CrPSe3S (C2/m), (001) surface, top layer 2 Se, then Se, from the bulk band edges / DFT-HSE06 / surface ionization potential (IP) 6.03 eV
glassy 57.1TiO2–28.6HfO2–14.3La2O3 (mol%) / r2SCAN+rVV10 (remark: a learned potential made the glass) / density ρ 5.95 g/cc
La3AuGa3 (C2/m) / DFT-r2SCAN / plasma frequency ωp 1.86 eV / Fermi-surface rms average of vF 2.47 ×10⁵ m/s / ρ0λ product 39.1 ×10⁻¹⁶ Ω m² / ħω_p,min 1.39 eV / largest principal plasma frequency 2.11 eV / electrical resistivity times electron mean free path (ρ·λ) for transport along the best axis 29.7 ×10⁻¹⁶ Ω m²
CaAgSb (Pnma), holmium incorporated on the calcium sublattice / DFT-HSE06 (remark: further charges may be stable; 4f levels left out) / (+/0) defect level above the top of the valence band 0.40 eV / donor ionization energy (+/0) 0.02 eV